## Sn₃Sr₅ (I4/mcm), wavelength: 633, thickness: 10
PBEsol, from the optical spectrum results
free-carrier plasma energy: 1.14 eV

## In₆LaCa (Fm3̄m)
r2SCAN, from the optical spectrum results
free-carrier plasma energy: 5.75 eV